DFT results

Compound	Symmetry	Method	Remark	Result
HfNi$_2$Si$_2$	Fmmm, #69	DFT-PBEsol	-	volume of the conventional unit cell 264.7 Å³; number of atoms in the cell 20
ReCoGe	P6$_3$/mmc, #194	PET-OMat-S (machine-learned potential)	-	volume of the conventional unit cell (Z = 2) 79.25 Å³; volume per atom 13.21 Å³
BaBiBO4	C2/m	DFT-r2SCAN	-	volume of the conventional unit cell (28 atoms) 438.6 Å³
Au$_2$Sb$_3$	R-3m, #166	r2SCAN+rVV10	-	volume of the conventional unit cell (hexagonal axes, Z = 6) 717.9 Å³
Bi4SiSe8	F-43m	DFT-PBEsol	-	volume of the conventional unit cell (Z = 4) 1554 Å³; volume per atom 29.89 Å³
CSbO$_3$	R-3m, #166	optPBE-vdW	-	volume of the conventional unit cell (hexagonal axes, Z = 6) 403.6 Å³
WGa$_3$	I4/mmm, #139	DFT-PBEsol	-	volume of the conventional unit cell 120.6 Å³; number of atoms in the cell 8
Zr6TaSbO17	Ima2	DFT-r2SCAN	-	volume of the conventional unit cell (Z = 4) 1096 Å³; volume per atom 10.96 Å³
AlB2As3	Cm	r2SCAN+rVV10	-	volume of the conventional unit cell 198.2 Å³; number of formula units Z 2
WGaBr$_6$	F-43m, #216	DFT-r2SCAN	-	volume of the conventional unit cell 1065 Å³; number of atoms in the cell 32
SrLaO$_2$I	Cmcm, #63	DFT-HSE06	-	volume of the conventional unit cell 495.4 Å³; number of formula units Z 4
Ti2VAu	P4/mmm	DFT-PBEsol	-	volume of the conventional unit cell 61.65 Å³; number of atoms in the cell 4
NaGaSTe	Cc, #9	WC	-	volume of the conventional unit cell (Z = 4) 440.6 Å³
Si$_3$GeS$_8$	P1, #1	r2SCAN+D3(BJ)	-	volume of the conventional unit cell 278.5 Å³; number of formula units Z 1
La$_2$ScAlO$_6$	P4/mmm, #123	DFT-r2SCAN	-	volume of the conventional unit cell (Z = 1) 121.1 Å³; volume per atom 12.11 Å³
SrCaNb$_2$O$_6$	P4/mmm, #123	DFT-PBEsol	-	volume of the conventional unit cell (10 atoms) 127.9 Å³
1T-platinum ditelluride	-	PBE+D3(BJ)	-	volume of the conventional unit cell 72.47 Å³; number of formula units Z 1; volume per atom 24.16 Å³
LaCu$_2$Ga	P6$_3$/mmc, #194	AM05	-	volume of the conventional unit cell (Z = 2) 151.4 Å³; volume per atom 18.93 Å³
YIr2Si2	I4/mmm	DFT-r2SCAN	-	volume of the conventional unit cell (10 atoms) 163.9 Å³; volume per atom 16.39 Å³
Na6Se5O	P3	MACE-MPA-0 (machine-learned potential)	doubtful	volume of the conventional unit cell 307.7 Å³; number of atoms in the cell 12; volume per atom 25.65 Å³
thallium lead triiodide	Pm-3m, #221	DFT-r2SCAN	-	volume of the conventional unit cell 248.2 Å³; number of atoms in the cell 5
AlP$_3$	R-3m, #166	PET-MAD-S 1.6 (machine-learned potential)	-	volume of the conventional unit cell (hexagonal axes) 411.6 Å³; number of formula units Z 6; volume per atom 17.15 Å³
MgCu$_2$Si$_2$	I4/mmm, #139	DFT-r2SCAN	-	volume of the conventional unit cell (10 atoms) 148.8 Å³
In4Se3S	P3m1	PBEsol+D3	-	volume of the conventional unit cell 218.4 Å³; number of formula units Z 1; volume per atom 27.30 Å³